Calculated properties

We ran DFT-HSE06 on iodine at the bromine position in a sheet of C3NH5Br (25% I) (remark: doubtful) and found that its electron affinity (EA) is 2.61 eV.
We ran DFT-r2SCAN on the (331) surface of Rb2B12H12 [Fm-3] (top layer H (out of BH), then H (out of BH2), BH (out of B2H), H (out of BH), B (out of BH), B (out of B2H), B, RbH, BH (out of BH2), BH, B (out of BH) and BH2, from the bulk band edges) and found that its surface electron affinity (EA) is 1.45 eV.